Calculated properties

Within r²SCAN+U, Hg2NiTeO6 (#148) is found to have a unit cell volume (hexagonal axes, Z = 3) of 356.7 Å³.
Within r²SCAN, alpha-cristobalite gallium orthophosphate is found to have a cell volume V of 334.6 Å³, a number of atoms in the cell of 24 and a volume per atom of 13.94 Å³.